Simulation summary

At the r2SCAN level, B2BaPt7Sr2 [No. 166] shows a 5d-projected local density of states at the Fermi level per eV per barium atom of 0.15, a 4d-projected local density of states at the Fermi level per eV per strontium atom of 0.21, a 5d-projected local density of states at the Fermi level per eV per platinum atom of 0.13 and a 2p-projected local density of states at the Fermi level per eV per boron atom of 0.22. According to r2SCAN, Ba2NiCu3Si2 [P3m1] has a Re εr at 633 nm wavelength of -4.3 and a dielectric loss factor ε″ at 633 nm wavelength of 10.